[MACE-MPA-0 (machine-learned potential)] Al5Ti (No. 12): unit cell volume (12 atoms) = 193.5 Å³
[DFT (r2SCAN)] RbOs(BO3)2 (R-3): unit cell volume (hexagonal axes) = 397.8 Å³, number of atoms in the cell = 30, volume per atom = 13.26 Å³
[r2SCAN+U] NaEuCu2F8 (I422): unit cell volume (Z = 2) = 301.0 Å³
[DFT (PBEsol)] rock-salt AlP (No. 225): unit cell volume (8 atoms) = 127.7 Å³, volume per atom = 15.96 Å³
[HISS] Fe2MnPt (No. 166) (remark: not the ground state): unit cell volume (hexagonal axes, Z = 3) = 176.4 Å³
[DFT (r2SCAN)] GaNi6Ta (No. 123): unit cell volume (8 atoms) = 92.05 Å³
[EAM (force field)] PtNi2Cu3 (P3m1): unit cell volume = 71.61 Å³, number of formula units Z = 1, volume per atom = 11.94 Å³
[DFT (r2SCAN)] Ni3Te2 (No. 63): unit cell volume = 326.9 Å³, number of formula units Z = 4
[hybrid DFT (HSE06)] TiW3 (No. 123): unit cell volume = 62.77 Å³, number of atoms in the cell = 4, volume per atom = 15.69 Å³
[hybrid DFT (HSE06)] O5Sb2 (No. 15): unit cell volume (28 atoms) = 321.4 Å³
[MS2] F6NaTa (No. 225): unit cell volume (32 atoms) = 597.9 Å³
[SevenNet-0 (machine-learned potential)] Mg3TiIr4 (P4/mmm): unit cell volume (8 atoms) = 122.9 Å³
[r2SCAN+D3(BJ)] Br2I2Ti (No. 65): unit cell volume (10 atoms) = 322.8 Å³
[DFT (r2SCAN)] HNi3 (No. 182): unit cell volume (8 atoms) = 67.44 Å³
[DFT (r2SCAN)] As3Cd3Cu9S13Sn (No. 146): unit cell volume (hexagonal axes) = 1720 Å³, number of formula units Z = 3, volume per atom = 19.77 Å³
[DFT (r2SCAN)] Pd3Sn7 (No. 229): unit cell volume (Z = 4) = 907.9 Å³, volume per atom = 22.70 Å³
[DFT (r2SCAN)] SiTe3Tl3 (No. 2): unit cell volume = 982.0 Å³, number of formula units Z = 4
[DFT (PBEsol)] Ta2W3Zr (No. 123): unit cell volume (6 atoms) = 102.5 Å³
[DFT (PBEsol)] AlLuNY2 (No. 123): unit cell volume (Z = 1) = 102.2 Å³
[DFT (r2SCAN)] GeMnMo (No. 139): unit cell volume = 175.8 Å³, number of atoms in the cell = 12
[PET-OMat-S (machine-learned potential)] fcc Ti: unit cell volume = 68.93 Å³, number of atoms in the cell = 4
[DFT (PBEsol)] GaS4V (No. 30): unit cell volume (12 atoms) = 206.3 Å³
[DFT (PBEsol)] Mo2N4TaW (No. 156): unit cell volume = 95.49 Å³, number of formula units Z = 1
[DFT (PBEsol)] Sr3MgIn2 (P4/mmm): unit cell volume (Z = 1) = 198.4 Å³